Computed values

Crystal & Symmetry & Case & Theory & Remark & Result \\
\hline
SrBi2O3(TeO3) & R3 & - & r²SCAN & - & Te–O nearest-neighbor distance 1.91 Å; Bi–O nearest-neighbor distance 2.18 Å; Sr–O nearest-neighbor distance 2.49 Å \\
rhombohedral Li$_2$InBiBr$_6$ & R-3 & - & PBEsol & - & polycrystalline shear wave velocity 1.348 km s⁻¹; Θ$_D$ (elastic) 141.0 K \\
orthorhombic Tm(OH)$_2$Cl & Pnma & - & r2SCAN+rVV10 & - & c$_V$(298 K) 0.411 kJ/(kg K) \\
ZnS$_{0.031}$O$_{0.969}$ & F-43m & random solid solution & HSE06 & - & calculated E$_g$ 2.35 eV \\
monoclinic La$_2$AuAs$_2$O & C2/m & electrons in the conduction band & r2SCAN + SOC & The undoped crystal's own electrons and holes change the coefficient by 10 μV/K or more up to 10¹⁹ per cm³ at 300 K, up to 10²⁰ at 600 K and up to 10²⁰ at 900 K, and the second set's often at heavier doping and lower temperature too. Those values hang on the gap, and on giving electrons and holes the same relaxation time. r2SCAN usually makes a gap too narrow. HSE06 gives these bands a gap of 0.27 eV & S (600 K, doping 1e+18 cm⁻³) -32 μV/K; S (600 K, doping 1e+19 cm⁻³) -91 μV/K; S (600 K, doping 1e+20 cm⁻³) -192 μV/K; S (600 K, doping 1e+21 cm⁻³) -68 μV/K \\
rhombohedral MgGeH$_6$ & R-3 & - & PBEsol & - & calculated E$_g$ 0.26 eV \\
orthorhombic Ti$_6$Ir$_5$Cu & Cmmm & - & r²SCAN & - & intensity reflection coefficient at 450 nm 49 %; intensity reflection coefficient at 550 nm 49 %; intensity reflection coefficient at 633 nm 53 %; intensity reflection coefficient at 650 nm 54 % \\
monoclinic CsRbSiTe$_2$S & C2/m & - & r2SCAN+rVV10 & - & hole effective mass along the b axis 0.90 m_0; hole eff. mass (9° from ab-plane normal) 2.1 m_0; hole mass 9° off the a-axis 5.3 m_0 \\
orthorhombic Y$_5$Pd$_2$In$_4$ & Pbam & V$_{In}^{×}$, In-rich environment, lattice site 4h, frac. coords 0.21 0.57 0.5 & r²SCAN & ends as Pd on In's site beside a vacancy of Pd & formation enthalpy 2.02 eV \\
hexagonal MnV$_3$S$_8$ & P6$_3$mc & - & r²SCAN & - & elastic constant C$_{11}$ 118 GPa; elastic constant C$_{12}$ 37.4 GPa; elastic constant C$_{13}$ 31.8 GPa; elastic constant C$_{33}$ 93.0 GPa; elastic constant C$_{44}$ 35.4 GPa \\
trigonal MgZn$_4$S$_5$ & P3m1 & H$_{i}$, Δμ at the growth limit of lowest defect ΔH$_f$ & r2SCAN with HSE06 band edges & - & formation energy in the +1 charge state with the Fermi level at the valence band maximum 0.33 eV; formation energy in the 0 charge state with the Fermi level at the valence band maximum 2.82 eV; formation energy in the -1 charge state with the Fermi level at the valence band maximum 3.94 eV \\
triclinic Li$_2$PbPuCl$_8$ & P-1 & - & r2SCAN+U & - & lithium electric field gradient (V$_{zz}$) 0.082 ×10²¹ V/m²; lithium electric field gradient (EFG) asymmetry parameter 0.24; absolute value of the nuclear quadrupole coupling constant of lithium 0.079 MHz; Li NQR frequency ν$_{NQR}$ (highest line) 0.040 MHz; lead electric field gradient (V$_{zz}$) -20.4 ×10²¹ V/m²; lead electric field gradient (EFG) asymmetry parameter 0.89 \\